Simulation summary

Crystal & Symmetry & Theory & Remark & Result \\
\hline
monoclinic ZnLi6Ge2 & C2/m & r²SCAN & - & net magnetic moment 0.00 μB/formula unit \\
tetragonal RhNiScSi3 & I4/mmm & r²SCAN & - & total magnetic moment per formula unit 0.00 μB \\
tetragonal Ti4Sr3BaO12 & I4mm & r²SCANh & - & total spin moment per formula unit 0.00 μB \\
rhombohedral AlNi2Fe2 & R-3m & PBEsol+SOC & another spin order may be lower & total moment μ_tot 5.73 μB per formula unit \\
rhombohedral In4CdSb4Se & R3m & r²SCAN+rVV10 & - & total magnetic moment per formula unit 0.00 μB \\
monoclinic IrTiCaO6 & P21 & r²SCAN+rVV10 & - & total magnetization per formula unit 0.00 μ_B \\
tetragonal MgSO4 & I41/amd & r²SCAN & - & total magnetic moment per formula unit 0.00 μB \\
orthorhombic NbTaZrB4 & Imm2 & GGA-PBE & - & total magnetic moment 0.00 μB/formula unit \\